Within r2SCAN+U+rVV10, BiMnF₆ (P4₂/m) is found to have a unit cell volume (16 atoms) of 196.6 Å³.
Y3Sc3CuSi2 (P-62m) was studied in vdW-DF3-opt2, where its conventional cell volume equals 197.9 Å³, its number of atoms in the cell equals 9 and its volume per atom equals 21.98 Å³.